{"compound": "intermetallic CaPd₂Al₂", "space_group": "I4/mmm", "method": "DFT (PBEsol)", "crystal density [g/cc]": 5.47, "N(EF) [per eV per atom]": 0.45}
{"compound": "magnesium iron phosphide (MgFeP₈)", "space_group": "P1̄", "method": "r²SCAN+rVV10", "heat of formation [eV atom⁻¹]": -0.29}
{"compound": "zinc telluride (ZnTe)", "system": "biaxially strained by +1.6% in the (001) plane, cell otherwise fixed", "method": "PBE+D3(BJ)", "E(ε) − E(0) [meV/atom]": 4.759, "⟨σ∥⟩ (tension positive) [GPa]": 1.605}
{"compound": "Ba2MgGa3", "space_group": "Cm", "method": "r2SCAN meta-GGA", "magnetization M [Bohr magnetons per atom]": 0.00}